Computed values

tetragonal CaGeSe₂ [P4/mmm] by r2SCAN+rVV10 -> cell volume V 96.12 Å³, number of formula units Z 1, volume per atom 24.03 Å³
monoclinic Sn₂HfGeN₄ [Cm] by r²SCAN -> cell volume V 246.1 Å³, number of atoms in the cell 16, volume per atom 15.38 Å³